DFT results

## sillenite Bi12GeO20(100) on cubic Rb2PbCl6(100)
r2SCAN+rVV10 with HSE06 band edges results
VBO (Bi12GeO20 relative to Rb2PbCl6): 1.04 eV

## Pbcn CaNb2O6(100) on P63/mmc MgMoN2(0001)
r2SCAN+rVV10 with HSE06 band edges results
VBO (CaNb2O6 relative to MgMoN2): -5.05 eV
CBO (CaNb2O6 relative to MgMoN2): -1.05 eV

## trigonal MgBr2(0001) on tetragonal SnO2(101), coincidence cell 4
r2SCAN+rVV10 with HSE06 band edges results
VBO (MgBr2 relative to SnO2): 0.606 eV
CBO (MgBr2 relative to SnO2): 3.21 eV

## P63/mmc InGaO3(10-12) on Fm-3m PbTe(110), fit 2
r2SCAN+rVV10 with HSE06 band edges results
VBO (InGaO3 relative to PbTe): -3.45 eV
CBO (InGaO3 relative to PbTe): -0.538 eV